{"formula": "monoclinic Sr₃Ag₃Zn", "sg": "C2/m", "xc": "DFT (r2SCAN)", "average Sr Bader charge [e]": 1.30, "average Ag Bader charge [e]": -1.17, "average Zn Bader charge [e]": -0.39}
{"formula": "C10H5FN2", "sg": "P-1", "xc": "r2SCAN+rVV10", "average C Bader charge [e]": 0.26, "average H Bader charge [e]": 0.12, "average N Bader charge [e]": -1.26, "average F Bader charge [e]": -0.68}